Calculated properties

iron(II) selenide (space group P4/nmm); rev-vdW-DF2 (remark: doubtful); volume of the conventional unit cell 72.61 Å³; number of formula units Z 2; volume per atom 18.15 Å³
Li2Cu (space group I4/mmm); r2SCAN+D3(BJ); volume of the conventional unit cell 82.55 Å³; number of atoms in the cell 6
Ag2NiCu (space group P4/mmm); DFT (LDA); volume of the conventional unit cell 53.65 Å³; number of formula units Z 1; volume per atom 13.41 Å³
GaAl3Sb4 (space group Pmm2); DFT (PBEsol); volume of the conventional unit cell 232.2 Å³; number of atoms in the cell 8; volume per atom 29.02 Å³